Calculated properties

Task: estimate the DFT-r2SCAN result for monoclinic NaYI4 (P2/c).
Answer: E_form -1.6 eV/atom

Task: estimate the a calculation of effective masses (r2SCAN on HSE06's structure, without spin-orbit coupling) result for orthorhombic Na2AlGeO3N (Pmn21).
Answer: energy separation between the highest and second-highest valence bands at the VBM k-point 0.09 eV

Task: estimate the r2SCAN + SOC result for Te2S3Cl (P-1).
Answer: magnitude of the valence-band spin splitting 0.00 meV, valence-band spin-splitting coefficient α 0.00 eV Å, conduction band spin-splitting energy 0.00 meV and spin-splitting coefficient α for conduction electrons 0.00 eV Å

Task: estimate the r2SCAN+rVV10 with HSE06 band edges result for a Zr vacancy defect (Vac_{Zr}) in orthorhombic ZrGeTe4 (Cmc21).
Answer: (0/2-) level relative to the valence band maximum 0.46 eV and (0/2-) level's depth below the conduction band minimum 0.29 eV